Calculated properties

Crystal	Space group	Theory	Remark	Result
TaSi2	P4/nmm	r2SCAN+SOC	-	unit cell volume 92.04 Å³; number of formula units Z 2; volume per atom 15.34 Å³
ordered Hf0.25Ti0.5Zr0.25O2	P422	MS2	-	unit cell volume (12 atoms) 125.0 Å³
thortveitite-type In2Ge2O7	-	r2SCAN	-	unit cell volume 286.9 Å³; number of atoms in the cell 22
Hf3Ti2Ge3	P63/mcm	r2SCAN	-	unit cell volume 281.4 Å³; number of formula units Z 2; volume per atom 17.59 Å³
hexagonal LiI	-	PBEsol	-	unit cell volume 127.2 Å³; number of formula units Z 2
PbGe3Si2N8	R-3m	r2SCAN	-	unit cell volume (hexagonal axes, Z = 3) 428.1 Å³; volume per atom 10.19 Å³
ordered In0.25Al0.75Sb	P3m1	r2SCAN	-	unit cell volume 246.5 Å³; number of atoms in the cell 8
KAuF6	R-3	PBEsol	-	unit cell volume (hexagonal axes) 366.3 Å³; number of atoms in the cell 24
CaAgBi2	P4/nmm	r2SCAN	-	unit cell volume 218.9 Å³; number of atoms in the cell 8
CoPd8Zn2	C2/m	r2SCAN	-	unit cell volume (22 atoms) 316.8 Å³
AlB2-type VB2	P6/mmm	rSCAN	-	unit cell volume 23.29 Å³; number of atoms in the cell 3
lambda-MnO2	-	CHGNet 0.3.0 (machine-learned potential)	not the ground state	unit cell volume 564.7 Å³; number of formula units Z 16; volume per atom 11.77 Å³
LiPtF6	R-3	PBE	-	unit cell volume (hexagonal axes, 24 atoms) 317.5 Å³
MgP3	R-3m	optPBE-vdW	-	unit cell volume (hexagonal axes, Z = 6) 479.0 Å³; volume per atom 19.96 Å³
YSc3GaN5	I4mm	MACE-MPA-0 (machine-learned potential)	-	unit cell volume 240.5 Å³; number of atoms in the cell 20
LaCuAuGe2	I-4m2	PET-OMat-S (machine-learned potential)	-	unit cell volume (10 atoms) 198.5 Å³
PrNiGe	I41md	r2SCAN	-	unit cell volume 246.0 Å³; number of formula units Z 4
Co2NiRuSi8	Pmm2	r2SCAN	-	unit cell volume (12 atoms) 158.2 Å³
Ba12Sr4ZrTi15O48	R3m	r2SCANh	-	unit cell volume (hexagonal axes, 240 atoms) 3062 Å³
Rh2CoSn	I4/mmm	PBEsol	-	unit cell volume (Z = 2) 113.9 Å³
KBiTc2O6	R3	HSE06+D3	-	unit cell volume (hexagonal axes) 364.5 Å³; number of atoms in the cell 30; volume per atom 12.15 Å³
BaMn2Ga2O6	I-42m	PBE+U	-	unit cell volume (44 atoms) 789.8 Å³
V4AuSiB2	Amm2	r2SCAN+D3(BJ)	-	unit cell volume (Z = 2) 192.7 Å³
hexagonal CsNiF3	P63/mmc	PBE+U	-	unit cell volume (10 atoms) 183.8 Å³; volume per atom 18.38 Å³